DFT results

Compound; Space group; Theory; Remark; Result
tetragonal Fe8Zn; I4/mmm, No. 139; r2SCAN; -; unit cell volume (18 atoms) 214.0 Å³
monoclinic LiZrAlC2; P2/m, No. 10; r2SCAN; -; "unit cell volume 113.0 Å³; number of formula units Z 2; volume per atom 11.30 Å³"
TaSb3O8; P-1; r²SCAN+rVV10; -; "unit cell volume 156.2 Å³; number of atoms in the cell 12"
rhombohedral SrLa2ZrO6; R-3, No. 148; r2SCAN; -; unit cell volume (hexagonal axes, 30 atoms) 482.0 Å³
Hf3NbO8; Pmm2; SevenNet-l3i5 (machine-learned potential); -; "unit cell volume 135.7 Å³; number of atoms in the cell 12"
tetragonal FeCo5Ga4; P4/mmm, No. 123; r2SCAN; doubtful; "unit cell volume 116.1 Å³; number of atoms in the cell 10"
GaSb; -; r2SCAN; -; unit cell volume (8 atoms) 230.7 Å³
ReOs3Si4; R3; r2SCAN; -; "unit cell volume (hexagonal axes, Z = 3) 322.3 Å³; volume per atom 13.43 Å³"
Ru4Al3; R-3; r2SCAN; -; unit cell volume (hexagonal axes, 42 atoms) 563.6 Å³
tetragonal SrIr2In2; I4/mmm, No. 139; PET-OMat-S (machine-learned potential); -; "unit cell volume 230.0 Å³; number of atoms in the cell 10"
trigonal Ge2Sc2Te5; P-3m1, No. 164; LDA; -; unit cell volume (9 atoms) 244.2 Å³
florenskyite (TiFeP); -; r2SCAN; -; unit cell volume (Z = 4) 150.8 Å³
tetragonal SnCdS2; P4mm, No. 99; LDA; -; unit cell volume (4 atoms) 90.32 Å³
orthorhombic Sc3GaN4; Pmmm, No. 47; PET-OMAD-S (machine-learned potential); -; "unit cell volume 86.02 Å³; number of atoms in the cell 8"
monoclinic Zr4CO; P2/m, No. 10; MACE-MPA-0 (machine-learned potential); -; unit cell volume (Z = 1) 98.71 Å³
tetragonal ZnCuO2; P4mm, No. 99; rev-vdW-DF2; -; unit cell volume (12 atoms) 151.6 Å³